First-principles data

Formula & Symmetry & Method & Remark & Magnetic moment [μB per formula unit] \\
\hline
SrCr2Mn2O8 & C2/m & PBE+U & another spin order may be lower & 12.00 \\
NaSnBi$_{3}$ & R3m & r2SCAN+rVV10 & - & 0.00 \\
SrTi$_{3}$O$_{6}$ & R32 & PBEsol & another spin order may be lower & 1.98 \\
LiCu$_{5}$Pt$_{6}$O$_{12}$ & P2/m & r2SCAN & - & 0.36 \\
CrVO3(OH) & Pm & r2SCAN+U+rVV10 & - & 4.00 \\
InMo3S3 & P63/m & r2SCAN & - & 0.00 \\
D022 TaAl3 & I4/mmm & r2SCAN & - & 0.00 \\
Li$_{2}$PtSn & F-43m & r2SCAN & - & 0.00 \\
AcBeGe & I4$_{1}$md & r2SCAN & - & 0.67 \\
A15 V3Sn & Pm-3n & HSEsol & in its own antiferromagnetic order & 0.00 \\
monoclinic wolframite-type CuWO4 & P2/c & OFR2 & not the ground state & 1.00 \\
PuCo$_{2}$ & Fd-3m & PBEsol+SOC & doubtful & 0.01 \\